Computed values

Within DFT-r2SCAN, B2 MgTl (Pm-3m) is found to have a cell volume of 47.92 Å³, a number of formula units Z of 1 and a volume per atom of 23.96 Å³. BaBiCuTe2Se (Cmc21) was studied in DFT-PBEsol, where its cell volume (Z = 4) equals 707.5 Å³.